First-principles data

Calculations on Hf2RbCs3O6 (space group Ama2, No. 40) (temperature: 300) with HSE06 yield a lattice part of the thermal conductivity parallel to c at 300 K (Boltzmann transport theory, HSE06 hybrid DFT) of 0.63 W/mK.
With HSE06, we obtain for Ta6Sr3Si4O26 (space group P-62m, No. 189) (temperature: 300) a lattice part of the thermal conductivity parallel to c at 300 K (Boltzmann transport theory, HSE06 hybrid DFT) of 2.07 W/mK.